{"compound": "NiFe2Ta", "space_group": "P4/mmm, tetragonal", "method": "r2SCAN", "ε_2 at 0.5 eV excluding the intraband (Drude) term": 30, "ε_2 at 0.75 eV excluding the intraband (Drude) term": 30, "ε_2 at 1 eV excluding the intraband (Drude) term": 24, "ε_2 at 1.25 eV excluding the intraband (Drude) term": 24, "ε_2 at 1.5 eV excluding the intraband (Drude) term": 31, "ε_2 at 2 eV excluding the intraband (Drude) term": 28}
{"compound": "In2Ti4Hf2C", "space_group": "Immm, orthorhombic", "method": "r2SCAN", "absolute value of eQV_zz/h at the titanium nucleus [MHz]": 55.3, "highest zero-field quadrupole resonance frequency of the Ti nuclei [MHz]": 11.8, "main component V_zz of the EFG tensor at In [×10²¹ V/m²]": 1.60, "electric field gradient asymmetry η at the indium nucleus": 0.41, "absolute value of eQV_zz/h at the indium nucleus [MHz]": 29.9, "highest zero-field quadrupole resonance frequency of the In nuclei [MHz]": 4.91}
{"compound": "Ru2MoV8", "space_group": "C2/m, monoclinic", "method": "r2SCAN", "number of 3d electrons per vanadium atom in filled states": 3.9, "mean energy of the filled vanadium 3d states measured from the Fermi level [eV]": -1.72, "number of 4d electrons per molybdenum atom in filled states": 5.5, "mean energy of the filled molybdenum 4d states measured from the Fermi level [eV]": -2.39, "number of 4d electrons per ruthenium atom in filled states": 7.3, "mean energy of the filled ruthenium 4d states measured from the Fermi level [eV]": -3.21}
{"compound": "CdSr3Br6Cl2", "space_group": "C2/m, monoclinic", "method": "r2SCAN+rVV10", "electron effective mass m* [m₀]": 0.51}
{"compound": "Ni2ZrP2", "space_group": "I4/mmm, tetragonal", "system": "scandium substituting for zirconium, 1-in-5 replacement", "method": "PBEsol", "near-Fermi-level density of states (DOS, window half-width ≈ 0.4 eV) [states/eV per atom]": 0.353}
{"compound": "KBC4O8", "space_group": "Cmcm", "method": "r2SCAN", "m_h* (∥ b) [m₀]": 6.7, "a-axis hole effective mass [m₀]": 14, "hole effective mass along the c axis [m₀]": 15}
{"compound": "PuGaTl2Br6", "space_group": "P2_1/c, monoclinic", "method": "r2SCAN+U", "main component V_zz of the EFG tensor at Tl [×10²¹ V/m²]": 4.25, "electric field gradient asymmetry η at the thallium nucleus": 0.82, "main component V_zz of the EFG tensor at Ga [×10²¹ V/m²]": 0.76, "electric field gradient asymmetry η at the gallium nucleus": 0.20, "absolute value of eQV_zz/h at the gallium nucleus [MHz]": 3.14, "highest zero-field quadrupole resonance frequency of the Ga nuclei [MHz]": 1.58}
{"compound": "VIr2Zn", "space_group": "P4/mmm", "method": "r2SCAN", "plasma frequency [eV]": 6.58, "rms Fermi velocity ⟨v_F²⟩^(1/2) [×10⁵ m/s]": 6.50, "electrical resistivity times electron MFP [×10⁻¹⁶ Ω m²]": 7.96, "smallest principal plasma frequency [eV]": 6.45, "maximum plasma energy ħω_p [eV]": 6.84, "figure of merit ρλ along the optimal transport axis [×10⁻¹⁶ Ω m²]": 7.21}
{"compound": "Ir2ThCeP2", "space_group": "P-3m1, trigonal", "method": "r2SCAN", "volume [Å3/atom]": 20}
{"compound": "film of CuGaSe2 (110) (I-42d) on InGaP2 (100) (P-4m2) [zincblende (110)]", "method": "r2SCAN+rVV10", "separation work [J/m^2]": 1.46, "minimum film–substrate interatomic distance [Å]": 2.22, "dipole-induced energy shift at the interface [eV]": -0.05}
{"compound": "NdSbO4", "space_group": "P2_1/c, monoclinic", "method": "r2SCAN", "hole effective mass at 17° from the normal to the ab plane [m₀]": 4.8, "m_h* (∥ b) [m₀]": 4.9, "effective mass of holes at 17° to the a-axis [m₀]": 10}
{"compound": "Mn2Te3", "space_group": "P6_3/mcm, hexagonal", "method": "r2SCAN", "450 nm reflectance [%]": 39, "550 nm reflectance [%]": 40, "633 nm reflectance [%]": 45, "650 nm reflectance [%]": 47}
{"compound": "SrCa2Br6", "space_group": "P-62m, hexagonal", "method": "AM05", "calculated bandgap [eV]": 3.8}
{"compound": "Co4Ir3", "space_group": "Imm2, orthorhombic", "method": "r2SCAN", "remark": "not the ground state", "unit-cell edge length a [Å]": 2.646, "lattice constant b [Å]": 3.627, "c [Å]": 18.21, "mass density [g/cm3]": 15.43, "mean distance to the closest neighbouring atom [Å]": 2.518}
{"compound": "C10H11NTe", "space_group": "P-1, triclinic", "method": "r2SCAN+rVV10", "energy separation between the two highest valence bands [eV]": 0.01}
{"compound": "TaW4Mo5", "space_group": "P4/mmm", "method": "r2SCAN", "bare Drude plasma energy [eV]": 6.69, "lowest of the three principal unscreened plasma energies [eV]": 6.23, "lowest plasmon energy [eV]": 12.27, "localized surface plasmon resonance quality factor −ε_1/ε_2 at 633 nm": 0.05, "solar-weighted absorptance of an optically thick sample [%]": 36, "daylight transmission at 10 nm thickness [%]": 19}
{"compound": "MoCr2B4", "space_group": "Immm", "method": "r2SCAN", "volume [Å3/atom]": 9}
{"compound": "BaNiO3 (10-10) (P6_3/mmc) with a MgF2 (101) (P4_2/mnm) overlayer", "method": "r2SCAN+rVV10 with HSE06 band edges", "valence band discontinuity ΔE_v (positive if higher in the film) [eV]": -3.28, "conduction band discontinuity ΔE_c (positive if higher in the film) [eV]": 3.16}
{"compound": "GaCsSb3As", "space_group": "Pnma, orthorhombic", "system": "temperature: 300", "method": "Boltzmann equation in r2SCAN+rVV10", "BTE-calculated mean phonon thermal conductivity κ_ph at room temperature using the r²SCAN functional [W/m·K]": 1.85, "lowest principal lattice thermal conductivity at room temperature from the phonon Boltzmann equation with r2SCAN force constants [W/m·K]": 0.89, "κ_ph anisotropy ratio (max/min, 300 K, r2SCAN-BTE)": 4.23, "average phonon broadening relative to mode frequency at room temperature from the BTE with the r2SCAN functional [%]": 0.96, "coherence fraction κ_C/(κ_P + κ_C) at room temperature from r2SCAN BTE calculations [%]": 4.49}
{"compound": "AlTi", "space_group": "Pmma, orthorhombic", "method": "r2SCAN", "plasma frequency [eV]": 3.05, "rms Fermi velocity ⟨v_F²⟩^(1/2) [×10⁵ m/s]": 3.23, "electrical resistivity times electron MFP [×10⁻¹⁶ Ω m²]": 18.4, "smallest principal plasma frequency [eV]": 2.54, "maximum plasma energy ħω_p [eV]": 3.43, "figure of merit ρλ along the optimal transport axis [×10⁻¹⁶ Ω m²]": 15.8}
{"compound": "Pt3Y4Si", "space_group": "Pmm2, orthorhombic", "method": "r2SCAN", "heat of formation [eV atom⁻¹]": -1.2}
{"compound": "GaLi4F7", "space_group": "F-43m, cubic", "method": "r2SCAN", "number of 4s electrons per gallium atom in filled states": 0.4, "normalized first moment of the occupied Ga 4s projected density of states about the VBM [eV]": -4.47, "number of 4p electrons per gallium atom in filled states": 0.6, "normalized first moment of the occupied Ga 4p projected density of states about the VBM [eV]": -2.63, "number of 2p electrons per fluorine atom in filled states": 5.7, "normalized first moment of the occupied F 2p projected density of states about the VBM [eV]": -1.12}
{"compound": "Na4P2S6", "space_group": "C2/m", "method": "r2SCAN", "heat of formation [eV atom⁻¹]": -1.0}
{"compound": "Al2BaTe4", "space_group": "Cccm, orthorhombic", "method": "r2SCAN+SOC", "electrical conductivity per relaxation time σ/τ of the undoped material at 900 K [×10¹⁸ per Ω m s]": 0.00010}